Simulation summary

MgZrCuAg (F-43m, No. 216)
functional: r2SCAN meta-GGA
imaginary part of the interband dielectric function at 3 eV: 7.6
imaginary part of the interband dielectric function at 5 eV: 9.6

Ba3Sb2Te6 (R-3c, No. 167)
functional: r2SCAN meta-GGA
net magnetization: 0.00 μB/atom

C2/c Pd5B2(100) on R-3m GeSb2Te4(0001)
functional: r2SCAN+rVV10
remark: this method failed a lab check: work of separation
ideal work of separation: 1.50 J m⁻²

Ac2ZnCrO6 (P4/mmm, No. 123)
functional: r2SCAN+U
main component V_zz of the EFG tensor at Zn: -6.20 ×10²¹ V/m²
EFG asymmetry parameter η at the Zn site: 0.00
magnitude of e²qQ/h at the Zn site: 18.3 MHz
maximum zinc nuclear quadrupole resonance (NQR) frequency: 5.48 MHz
main component V_zz of the EFG tensor at Cr: -4.36 ×10²¹ V/m²
EFG asymmetry parameter η at the Cr site: 0.00